Formula	Space group	Theory	Remark	Total magnetic moment per formula unit [μB]
monoclinic AgIn(SeO4)2	C2/m	r²SCAN	-	0.00
orthorhombic Sr2GdAlO5	Ima2	r²SCAN	-	0.00
trigonal CoNiCu	P3m1	PBEsol	other calculations of this phase find no net moment	2.14
calcite-type InBO3	R-3c	r2SCAN+rVV10	-	0.00
tetragonal Mn6C2O	P-421m	r²SCAN	another spin order may be lower	18.61
Na2MnCl4	Pbam	LDA+U	other calculations of this phase find no net moment	5.00
orthorhombic GaAlO3	Pna21	r²SCAN	-	0.00
B2 RuAl	Pm-3m	optB86b-vdW	-	0.00
orthorhombic YNiNbO5	Imm2	r2SCAN+U	-	0.00
rhombohedral PbNiIn2O6	R3	r2SCAN+U	-	0.00
Sr2AsF	Pmmn	r²SCAN	-	0.00
orthorhombic SrLaVO4	Cmmm	BLYP	another spin order may be lower	1.98
trigonal CsMnTiBr6	P312	r2SCAN+U+rVV10	the magnetic order is undecided	6.00
Ta4Mo3Os	Pmmm	r²SCAN	-	0.00
tetragonal IrCoAl2	P4/mmm	WC	-	0.19
monoclinic RhSCl	P2/m	r2SCAN+rVV10	-	0.00